DFT results

DFT-r2SCAN predicts that SrPd₃B (Pm3̄m) has a real part of the dielectric function at 633 nm of 3.6 and an imaginary permittivity ε″ at 633 nm of 21.
DFT-r2SCAN gives Sc₈As₃PS₃ (R3̄m) a real part of the dielectric function at 633 nm of 4.6 and an imaginary permittivity ε″ at 633 nm of 6.1.
DFT-r2SCAN gives Mg₃Rh₃Sb (R3̄m) a real part of the dielectric function at 633 nm of -2.0 and an imaginary permittivity ε″ at 633 nm of 22.
DFT-r2SCAN predicts that CaYNi2In4 (Amm2) has a real part of the dielectric function at 633 nm of -0.38 and an imaginary permittivity ε″ at 633 nm of 20.
DFT-r2SCAN gives FeCo₂Ir (P4/mmm) a real part of the dielectric function at 633 nm of -3.9 and an imaginary permittivity ε″ at 633 nm of 22.
DFT-r2SCAN predicts that TiNbAl (Pnma) has a real part of the dielectric function at 633 nm of 3.6 and an imaginary permittivity ε″ at 633 nm of 28.
DFT-r2SCAN predicts that D03 FeCo₃ has an imaginary permittivity ε″ at 633 nm of 18.
DFT-r2SCAN predicts that ordered SrGe₀.₅Si₀.₅ (Amm2) has a real part of the dielectric function at 633 nm of 14 and an imaginary permittivity ε″ at 633 nm of 7.1.
DFT-r2SCAN gives Cu₄Au₃Zn₂ (P1̄) a real part of the dielectric function at 633 nm of -14 and an imaginary permittivity ε″ at 633 nm of 4.8.
DFT-r2SCAN predicts that Mg₃AuGa₃ (C2/m) has a real part of the dielectric function at 633 nm of -4.2 and an imaginary permittivity ε″ at 633 nm of 28.
DFT-r2SCAN predicts that TiAuSi (Pnma) has a real part of the dielectric function at 633 nm of 4.5 and an imaginary permittivity ε″ at 633 nm of 21.
DFT-r2SCAN gives Mg₈ZnIn₂ (Immm) a real part of the dielectric function at 633 nm of -31 and an imaginary permittivity ε″ at 633 nm of 34.
DFT-r2SCAN gives WRu₂Pt (P4/mmm) a real part of the dielectric function at 633 nm of -5.6 and an imaginary permittivity ε″ at 633 nm of 51.
DFT-r2SCAN gives CaZn2Sn2 (P21/m) a real part of the dielectric function at 633 nm of 7.6 and an imaginary permittivity ε″ at 633 nm of 25.
DFT-r2SCAN predicts that MgNi₂RhN (P4/mmm) has a real part of the dielectric function at 633 nm of -1.1 and an imaginary permittivity ε″ at 633 nm of 13.
DFT-r2SCAN predicts that Y₂Pt₄Ga₃Sn (P4̄m2) has a real part of the dielectric function at 633 nm of -3.2 and an imaginary permittivity ε″ at 633 nm of 14.
DFT-r2SCAN predicts that Hf₂Fe₂Al (Cmmm) has a real part of the dielectric function at 633 nm of 3.9 and an imaginary permittivity ε″ at 633 nm of 26.
DFT-r2SCAN gives CaLa3S4 (Cmmm) a real part of the dielectric function at 633 nm of -0.65 and an imaginary permittivity ε″ at 633 nm of 1.9.
DFT-r2SCAN gives Ca₂Al₂Ge₃ (C2/m) a real part of the dielectric function at 633 nm of 13 and an imaginary permittivity ε″ at 633 nm of 11.
DFT-r2SCAN gives Sr₂Zn₃In (Cm) a real part of the dielectric function at 633 nm of -9.7 and an imaginary permittivity ε″ at 633 nm of 20.
DFT-r2SCAN predicts that Zr₃Ru₂Ag (P4/mmm) has a real part of the dielectric function at 633 nm of -0.93 and an imaginary permittivity ε″ at 633 nm of 21.
DFT-r2SCAN predicts that Y₃Au₄Zn₄ (Immm) has a real part of the dielectric function at 633 nm of -10 and an imaginary permittivity ε″ at 633 nm of 11.
DFT-r2SCAN predicts that CaInGa2 (P4/mmm) has a real part of the dielectric function at 633 nm of -28 and an imaginary permittivity ε″ at 633 nm of 17.
r2SCAN+rVV10 gives Mg2SnBi (P4/mmm) a real part of the dielectric function at 633 nm of -13 and an imaginary permittivity ε″ at 633 nm of 5.6.
r2SCAN+rVV10 predicts that Y6BTe5 (C2/m) has a real part of the dielectric function at 633 nm of 4.6 and an imaginary permittivity ε″ at 633 nm of 6.5.
DFT-r2SCAN predicts that Pt₂In₃ (P3̄m1) has a real part of the dielectric function at 633 nm of 6.8 and an imaginary permittivity ε″ at 633 nm of 27.
DFT-r2SCAN gives La₃Rh₇As₄ (C2/m) a real part of the dielectric function at 633 nm of 2.3 and an imaginary permittivity ε″ at 633 nm of 21.
DFT-r2SCAN gives LaAgSn₂ (P4/nmm) a real part of the dielectric function at 633 nm of -3.4 and an imaginary permittivity ε″ at 633 nm of 12.
DFT-r2SCAN gives Ba₂MgAg₆In (C2/m) a real part of the dielectric function at 633 nm of -12 and an imaginary permittivity ε″ at 633 nm of 12.
DFT-r2SCAN predicts that CaPtZn (P6̄2m) has a real part of the dielectric function at 633 nm of -11 and an imaginary permittivity ε″ at 633 nm of 18.
r2SCAN+rVV10 predicts that RuSb₄ (C2/c) has a real part of the dielectric function at 633 nm of 21 and an imaginary permittivity ε″ at 633 nm of 20.
DFT-r2SCAN predicts that Sc2Rh2Zn (Immm) has a real part of the dielectric function at 633 nm of 4.8 and an imaginary permittivity ε″ at 633 nm of 16.